First-principles data

When WC-type CTa is calculated with HSE06, the unit cell volume is 22.82 Å³ and the number of atoms in the cell is 2.

When AuCs2FS [Cmcm] is calculated with HSE06, the cell volume V (Z = 4) is 698.8 Å³.

When Mg3Au2Ag2 [R-3m] is calculated with r2SCAN, the volume of the unit cell (hexagonal axes) is 372.0 Å³, the number of atoms in the cell is 21 and the volume per atom is 17.71 Å³.

When GaHfRu2 [Immm] is calculated with HSE06, the unit cell volume (Z = 2) is 121.0 Å³.

We ran r2SCAN on C3GeSn2 [P1] and found that its cell volume V (6 atoms) is 111.8 Å³ and its volume per atom is 18.63 Å³.

We ran LDA on CoIr2W [Ama2] and found that its volume of the unit cell is 211.8 Å³ and its number of atoms in the cell is 16.

We ran PBEsol on BIn3P4 [Amm2] and found that its cell volume V (Z = 2) is 344.1 Å³.

When ordered MgTe0.25Se0.75 [Pm-3m] is calculated with PET-MAD-S 1.6 (machine-learned potential), the volume of the unit cell is 176.3 Å³ and the number of atoms in the cell is 8.

We ran PBE+D3(BJ) on LiVNCl [P-6m2] and found that its volume of the conventional unit cell is 90.42 Å³, its number of atoms in the cell is 8 and its volume per atom is 11.30 Å³.

When HfNbO6Sr2 [P4/mmm] is calculated with PBEsol, the volume of the unit cell is 133.6 Å³ and the number of atoms in the cell is 10.

We ran r2SCAN on CuFe2NaS4 [Cm] and found that its unit cell volume (Z = 2) is 352.5 Å³ and its volume per atom is 22.03 Å³.

We ran PBEsol on F6SbTl [R-3m] and found that its unit cell volume (hexagonal axes) is 408.9 Å³ and its number of atoms in the cell is 24.